Simulation summary

1. amorphous silicon boron oxynitride (B/(Si+B) = 0.24, N/(N+O) = 0.3): r2SCAN+rVV10 (remark: a learned potential made the glass) optical dielectric constant 2.64, static dielectric constant (electronic + ionic) 4.79
2. a-Ta0.77Al0.23O2.27: r2SCAN+rVV10 (remark: a learned potential made the glass) optical dielectric constant 3.80, static dielectric constant (electronic + ionic) 14.2
3. amorphous In66Si22Ge12 oxide: r2SCAN+rVV10 (remark: a learned potential made the glass) optical dielectric constant 3.64, static dielectric constant (electronic + ionic) 12.6
4. a-Zr0.36Hf0.26Nb0.23Sr0.15O1.965: r2SCAN+rVV10 (remark: a learned potential made the glass) optical dielectric constant 4.34, static dielectric constant (electronic + ionic) 19.4
5. amorphous Ga48In28Sn24 oxide: r2SCAN+rVV10 (remark: a learned potential made the glass) optical dielectric constant 4.10, static dielectric constant (electronic + ionic) 14.5
6. amorphous aluminum silicon oxynitride (Si/(Al+Si) = 0.24, N/(N+O) = 0.37): r2SCAN+rVV10 (remark: a learned potential made the glass) optical dielectric constant 3.27, static dielectric constant (electronic + ionic) 8.40
7. a-Sn0.8In0.12W0.08O2.02: r2SCAN+rVV10 (remark: a learned potential made the glass) optical dielectric constant 4.30, static dielectric constant (electronic + ionic) 15.9
8. a-As0.19Se0.81: r2SCAN+rVV10 (remark: a learned potential made the glass) optical dielectric constant 8.05, static dielectric constant (electronic + ionic) 11.1